First-principles data

AcLaCl$_{6}$ (space group #11) was studied in r2SCAN+rVV10, where its volume of the unit cell equals 439.4 Å³, its number of atoms in the cell equals 16 and its volume per atom equals 27.46 Å³.